First-principles data

r2SCAN+rVV10 predicts that PuCl4 in Cmmm has an opposite-spin valence band edge below the VBM of 0.62 eV and an opposite-spin conduction band edge above the CBM of 1.26 eV.
r2SCAN+U predicts that Ba8CoNb6O24 in P-3m1 has an opposite-spin valence band edge below the VBM of 0.40 eV and an opposite-spin conduction band edge above the CBM of 0.24 eV.
DFT (r2SCAN) predicts that Cs3TiF8 in Cmcm has an opposite-spin valence band edge below the VBM of 0.27 eV and an opposite-spin conduction band edge above the CBM of 2.55 eV.
r2SCAN+U predicts that Fe11Ti5O24 in P1 has an opposite-spin valence band edge below the VBM of 1.10 eV and an opposite-spin conduction band edge above the CBM of 0.35 eV.
r2SCAN+U+rVV10 gives C14H26MnO20S2 in P-1 an opposite-spin valence band edge below the VBM of 0.32 eV and an opposite-spin conduction band edge above the CBM of 0.00 eV.
r2SCAN+U predicts that Mn5O8 in C2/m has an opposite-spin valence band edge below the VBM of 0.14 eV and an opposite-spin conduction band edge above the CBM of 0.65 eV.
r2SCAN+U+rVV10 predicts that Cs3CuCl5 in I422 has an opposite-spin valence band edge below the VBM of 0.01 eV and an opposite-spin conduction band edge above the CBM of 4.24 eV.
r2SCAN+U gives ZnNi9O10 in P-1 an opposite-spin valence band edge below the VBM of 0.27 eV and an opposite-spin conduction band edge above the CBM of 0.05 eV.
r2SCAN+U predicts that YbCo4O8 in C2/m has an opposite-spin valence band edge below the VBM of 0.02 eV and an opposite-spin conduction band edge above the CBM of 1.08 eV.
r2SCAN+rVV10 predicts that PbPuBr6 in C2/m has an opposite-spin valence band edge below the VBM of 0.36 eV and an opposite-spin conduction band edge above the CBM of 1.18 eV.
r2SCAN+U gives Li2SrPuCl8 in P-1 an opposite-spin valence band edge below the VBM of 0.05 eV and an opposite-spin conduction band edge above the CBM of 1.05 eV.
r2SCAN+U predicts that Mn3O2F4 in P-1 has an opposite-spin valence band edge below the VBM of 1.60 eV and an opposite-spin conduction band edge above the CBM of 2.54 eV.
r2SCAN+U predicts that PuTa2O7 in C2/m has an opposite-spin valence band edge below the VBM of 0.08 eV and an opposite-spin conduction band edge above the CBM of 1.02 eV.
r2SCAN+U gives BaV13O18 in P1 an opposite-spin valence band edge below the VBM of 0.18 eV and an opposite-spin conduction band edge above the CBM of 0.06 eV.
r2SCAN+U gives Ra2Cu2VF12 in P-1 an opposite-spin valence band edge below the VBM of 0.89 eV and an opposite-spin conduction band edge above the CBM of 0.75 eV.
r2SCAN+rVV10 gives C24H28EuLiN8S4 in C2 an opposite-spin valence band edge below the VBM of 0.06 eV and an opposite-spin conduction band edge above the CBM of 2.40 eV.
r2SCAN+U gives MgZnMn2O6 in R3 an opposite-spin valence band edge below the VBM of 0.38 eV and an opposite-spin conduction band edge above the CBM of 0.70 eV.
r2SCAN+rVV10 gives C9H8ClCoN3O3 in Cc an opposite-spin valence band edge below the VBM of 0.45 eV and an opposite-spin conduction band edge above the CBM of 0.26 eV.
r2SCAN+rVV10 gives Cs2LiPa2Se6 in C2/m an opposite-spin valence band edge below the VBM of 1.68 eV and an opposite-spin conduction band edge above the CBM of 0.26 eV.
DFT (r2SCAN) predicts that NaGdRe4O16·4H2O in P-4n2 has an opposite-spin valence band edge below the VBM of 0.00 eV and an opposite-spin conduction band edge above the CBM of 0.01 eV.
DFT (r2SCAN) predicts that SrAl3(BO3)4 in R32 has an opposite-spin valence band edge below the VBM of 0.04 eV and an opposite-spin conduction band edge above the CBM of 6.84 eV.
r2SCAN+rVV10 predicts that CrPSe3 in P2_1/m has an opposite-spin valence band edge below the VBM of 0.25 eV and an opposite-spin conduction band edge above the CBM of 0.37 eV.
r2SCAN+rVV10 predicts that C12H32CuF2N4O4 in P-1 has an opposite-spin valence band edge below the VBM of 1.33 eV and an opposite-spin conduction band edge above the CBM of 2.49 eV.
r2SCAN+U gives V4OF11 in P1 an opposite-spin valence band edge below the VBM of 3.01 eV and an opposite-spin conduction band edge above the CBM of 1.08 eV.
r2SCAN+rVV10 gives UH2Br2 in C2/m an opposite-spin valence band edge below the VBM of 1.45 eV and an opposite-spin conduction band edge above the CBM of 0.71 eV.
r2SCAN+U gives PbIn2CrF8 in P-1 an opposite-spin valence band edge below the VBM of 0.87 eV and an opposite-spin conduction band edge above the CBM of 0.25 eV.
r2SCAN+U gives Cu2AlF6 in Pnnm an opposite-spin valence band edge below the VBM of 1.98 eV and an opposite-spin conduction band edge above the CBM of 2.26 eV.
r2SCAN+rVV10 predicts that Am(NO3)(SO4)·3H2O in P2_1/m has an opposite-spin valence band edge below the VBM of 1.87 eV and an opposite-spin conduction band edge above the CBM of 1.27 eV.
r2SCAN+U gives PbCrPuO6 in P-31c an opposite-spin valence band edge below the VBM of 0.47 eV and an opposite-spin conduction band edge above the CBM of 0.59 eV.
r2SCAN+rVV10 gives C18H10Cl8CuF4N2S2 in P-1 an opposite-spin valence band edge below the VBM of 0.55 eV and an opposite-spin conduction band edge above the CBM of 1.27 eV.
r2SCAN+U predicts that TlNpVO6 in C2 has an opposite-spin valence band edge below the VBM of 0.05 eV and an opposite-spin conduction band edge above the CBM of 0.46 eV.
r2SCAN+U predicts that GdCrVO6 in Cc has an opposite-spin valence band edge below the VBM of 1.03 eV and an opposite-spin conduction band edge above the CBM of 0.85 eV.